Ba3RhPt6B2 (space group No. 166)
functional: DFT (r2SCAN)
interband part of Im ε(ω) at a photon energy of 3 eV: 11
interband part of Im ε(ω) at a photon energy of 5 eV: 7.0

Ag3Al4 (space group Imm2)
functional: DFT (r2SCAN)
interband part of Im ε(ω) at a photon energy of 3 eV: 10
interband part of Im ε(ω) at a photon energy of 5 eV: 2.6